Computed values

r2SCAN predicts that Fe0.81B0.12P0.07 glass (remark: a learned potential made the glass) has a material density of 7.279 g/cm^3, an average coordination number of 12.18, an avg. bond length of 2.510 Å and an energy of formation ΔE_f of -0.006 eV atom⁻¹.
HSE06 gives BaEuInNbO6 (F-43m) a calculated smallest direct band-gap energy E_g,dir of 2.87 eV.